Calculated properties

r2SCAN gives D019 Mn3Ge a stabilisation energy of non-collinear magnetic order with respect to the lowest-energy collinear order of 113.2 meV per magnetic atom, a noncollinear stabilization energy with the crystal structure held fixed of 117.4 meV per magnetic atom, a stabilisation energy of non-coplanar magnetic order with respect to the lowest-energy planar or collinear order of 0.0 meV per magnetic atom, an energy lowering from the trial's own spin structure to the most stable one found, whether collinear or non-collinear of 113.2 meV per magnetic atom, a relative spin angle θ for the closest neighbors that are not collinear of 120 ° and a net magnetic moment per magnetic atom with unconstrained spin directions of 0.00 Bohr magnetons.